{"formula": "HfRhCu2", "sg": "I4/mmm", "xc": "r2SCAN meta-GGA", "real part of the relative permittivity at 633 nm": 19, "imaginary part of the dielectric constant at a wavelength of 633 nm": 19}
{"formula": "Zr5Ir2", "sg": "C2/c", "xc": "r2SCAN meta-GGA", "real part of the relative permittivity at 633 nm": -0.83, "imaginary part of the dielectric constant at a wavelength of 633 nm": 22}